{"formula": "Ni", "sg": "Im-3m", "xc": "r2SCAN+rVV10", "cell volume [Å³]": 20.93, "number of atoms in the cell": 2}